{"compound": "Cu₆SnWS₈", "space_group": "#216", "system": "substitutional niobium impurity at the tungsten site (Nb_W), in the growth that favours it most", "method": "r2SCAN with HSE06 band edges", "formation energy for EF in the middle of the band gap [eV]": 0.40}
{"compound": "TlPt₂Se₃", "space_group": "#164", "system": "substitutional chlorine impurity at the selenium site (Cl_Se), in the growth that favours it most", "method": "r2SCAN with HSE06 band edges", "formation energy for EF in the middle of the band gap [eV]": 1.33}